Calculated properties

We ran PBEsol+SOC on PtRhFe in #129 and found that its density of states within about 0.2 eV of the Fermi level is 1.094 states/eV per atom, its largest spin moment on one atom is 2.639 μB and its largest orbital moment on one atom, in size is 0.059 μB.
We ran PBEsol on Ga2Ti in #65 (under uniaxial strain of -2.4% in the [010] direction) and found that its volume is 15.0 Å³ per atom.
We ran RPBE on the (0001) surface of CaSn2As2 in R-3m (remark: relaxed again to a volume 9% larger than its try's) and found that its adsorption energy of H by RPBE is 0.99 eV.
We ran r2SCAN on Nb9AsO25 in #85 (under uniaxial strain of -1.5% in the [110] direction) and found that its calculated smallest direct gap is 2.837 eV.
We ran PBEsol on Ni2RhFe in #123 and found that its density of states within about 0.2 eV of the Fermi level is 0.843 states/eV per atom, its mean Fermi velocity is 3.157 10⁵ m/s, its spin polarisation near the Fermi level is -12.38 %, its shear modulus (Hill average) is 108.1 GPa, its Young's modulus (Hill average) is 280.1 GPa and its elastic constant C11 is 309.9 GPa.
We ran r2SCAN on Cu2CdSiTe2S2 in C2 and found that its mean longitudinal polar phonon is 27 meV.
When Pb2KRbSb2 in #156 is calculated with r²SCAN+rVV10, the volume is 38.5 Å³ per atom.
We ran r2SCAN on IrNiMgSc in #216 and found that its volume is 15.2 Å³ per atom.
When CoCr2B2 (1 0 1) in #127 (d_slab = 5.2 Å) is calculated with HSE06, the calculated band gap is 0.00 eV.
We ran r2SCAN on Co5V4Sb5 (1 1 0) in #82 (outermost layer half a layer of Sb, subsurface Co, from the bulk band edges) and found that its surface ionization energy is 4.77 eV.
We ran r2SCAN on Fr2Pb2Ge2O7 in P-3m1 and found that its quadrupole coupling size (Ge) is 38.2 MHz and its highest NQR line (Ge) is 6.37 MHz.
We ran r²SCAN+rVV10 with HSE06 band edges on cubic Co2MnSi(110)/cubic LiBr(100) (remark: this method failed a lab check: a barrier's change between two metals on one substrate) and found that its electron barrier is 2.99 eV and its hole barrier is 3.14 eV.
We ran r2SCAN on a disordered solid solution of ZnSn0.75Si0.25P2 in #122 and found that its volume is 21.6 Å³ per atom.
We ran r2SCAN on Ir3Sc2Si5 in #72 and found that its field gradient Vzz (Sc) is 2.41 ×10²¹ V/m², its field gradient's asymmetry (Sc) is 0.63, its quadrupole coupling size (Sc) is 12.8 MHz and its highest NQR line (Sc) is 2.63 MHz.
When Mn8CN in Fm-3m is calculated with BEEF-vdW, the density of states within about 0.4 eV of the Fermi level is 1.306 states/eV per atom, the spin polarisation near the Fermi level is 24.22 % and the largest spin moment on one atom is 3.452 μB.
When Ga3PtLa in #107 (same cell size and shape as LaNiGa3) is calculated with MS-B86bl, the density of states within about 0.2 eV of the Fermi level is 0.441 states/eV per atom.